DFT results

1. Co2PtNi3 [R-3m, rhombohedral]: PBEsol+DMFT Sommerfeld constant 116.58 mJ/(mol K²)
2. CoPtNi4 [Cmmm, orthorhombic]: PBEsol+DMFT Sommerfeld constant 108.90 mJ/(mol K²)
3. Rh4Ni [I4/m, tetragonal]: PBEsol+DMFT Sommerfeld constant 21.545 mJ/(mol K²)
4. Ti6InSn [Pmm2, orthorhombic]: PBEsol+DMFT Sommerfeld constant 21.248 mJ/(mol K²)
5. Cu2VTeS3 [Cm, monoclinic], -0.75% biaxial strain in the (001) plane: PBEsol+DMFT Sommerfeld constant 11.844 mJ/(mol K²)
6. NbIr2 [C2/m]: PBEsol+DMFT Sommerfeld constant 6.804 mJ/(mol K²)
7. Mn2FeNi2 [C2/m, monoclinic]: PBEsol+DMFT Sommerfeld constant 50.90 mJ/(mol K²)
8. RuIr2Co [I4/mmm, tetragonal]: PBEsol+DMFT Sommerfeld constant 16.472 mJ/(mol K²)
9. Ti3Se5Te [P31m, trigonal]: PBEsol+DMFT Sommerfeld constant 6.858 mJ/(mol K²)
10. MgNbFeCo [P4/mmm, tetragonal], 2 + 2 superlattice: PBEsol+DMFT Sommerfeld constant 5.576 mJ/(mol K²)
11. CrMo3Ru2 [R-3m, rhombohedral]: PBEsol+DMFT Sommerfeld constant 8.688 mJ/(mol K²)
12. Mn2AlGe [I4mm, tetragonal]: PBEsol+DMFT Sommerfeld constant 10.660 mJ/(mol K²)